AgAl2Te3Br in Cm
functional: r²SCAN+rVV10
energy above hull (E$_{hull}$): 43 meV atom⁻¹
cohesive energy E$_c$: 3.36 eV per atom
D$_{calc}$: 4.63 g cm⁻³
formation energy per atom including spin-orbit coupling: -0.548 eV per atom

hexagonal LiAl$_2$(OH)$_6$Br in P6$_3$/mcm, No. 193
functional: r²SCAN+rVV10
energy above hull (E$_{hull}$): 0.0 meV atom⁻¹
cohesive energy E$_c$: 4.53 eV per atom
D$_{calc}$: 2.43 g cm⁻³

triclinic K$_3$AlAs$_2$ in P$\bar{1}$, No. 2
functional: r²SCAN+rVV10
energy above hull (E$_{hull}$): 0.0 meV atom⁻¹
cohesive energy E$_c$: 2.77 eV per atom
D$_{calc}$: 2.64 g cm⁻³

monoclinic Li$_2$ZrF$_6$ in C2/c, No. 15
functional: r²SCAN
energy above hull (E$_{hull}$): 37 meV atom⁻¹
cohesive energy E$_c$: 5.22 eV per atom
D$_{calc}$: 3.98 g cm⁻³

triclinic C$_{14}$H$_{10}$O$_2$N$_2$Cl$_2$ in P$\bar{1}$, No. 2
functional: r²SCAN+rVV10
energy above hull (E$_{hull}$): 334 meV atom⁻¹
cohesive energy E$_c$: 5.10 eV per atom
D$_{calc}$: 1.66 g cm⁻³

Bi3MnO7 in Pm
functional: r²SCAN+U
energy above hull (E$_{hull}$): 54 meV atom⁻¹
D$_{calc}$: 8.65 g cm⁻³
formation energy per atom including spin-orbit coupling: -1.296 eV per atom

monoclinic Li$_5$InO$_4$ in P2/m, No. 10
functional: r²SCAN
energy above hull (E$_{hull}$): 4 meV atom⁻¹
cohesive energy E$_c$: 4.13 eV per atom
D$_{calc}$: 3.89 g cm⁻³

FrPaO3 in Pm-3m
functional: r²SCAN
energy above hull (E$_{hull}$): 0.0 meV atom⁻¹
D$_{calc}$: 9.41 g cm⁻³
formation energy per atom including spin-orbit coupling: -3.227 eV per atom